{"formula": "PtIrNi2Al4", "sg": "Pmm2", "xc": "r²SCAN", "cell volume [Å³]": 103.1, "number of atoms in the cell": 8}
{"formula": "Ca2YbCu2O4Cl2", "sg": "I4/mmm, No. 139", "xc": "r²SCAN", "unit cell volume [Å³]": 316.4, "number of formula units Z": 2}